compound; space group; functional; remark; result
monoclinic TbFCl2; C2/c; HSE06 hybrid DFT; other calculations of this phase find no net moment; magnetic moment 6.0 μB/formula unit
rhombohedral RuFe5Ni2O12; R32; r2SCAN+U; -; total magnetic moment 0.00 μB per formula unit